Computed values

CaAg2SiTe4 [I-42m]
functional: r2SCAN with spin–orbit coupling
spin-splitting energy ΔE (VB): 18 meV
k-linear spin-splitting coefficient of the valence band: 0.44 eV Å
conduction-electron spin splitting: 0.00 meV

tetragonal Ba2MnZn2As2O2(001) surface [I4/mmm]
functional: r2SCAN meta-GGA
surface energy γ: 0.83 J/m²

tetragonal Ni4Rh [I4/mmm]
functional: r2SCAN with spin–orbit coupling
Rh orbital moment for magnetization along the c axis: 0.050 Bohr magnetons

monoclinic Na2MgSiO4 [Pc]
functional: derived from HSE06, and from the study of self-trapping (r2SCAN, with the carrier's self-interaction removed), with any spin-orbit correction
computed band gap (including any spin-orbit correction) minus the self-trapped hole level depth: 3.45 eV